Computed values

| compound | symmetry | system | theory | energy of the cheapest swap of two unlike atoms [eV] |
|---|---|---|---|---|
| L12 MnNi3 | Pm-3m | elements: metals | r2SCAN | 1.05 |
| Y2AlTe | Cmcm | - | r2SCAN | 1.38 |